Task: estimate the PBEsol result for calcium silicon nitride (CaSiN₂) (space group #122).
Answer: cell volume V 190.7 Å³ and number of atoms in the cell 16

Task: estimate the SevenNet-0 (machine-learned potential) result for SnZnO₂ (space group #156).
Answer: cell volume (4 atoms) 64.68 Å³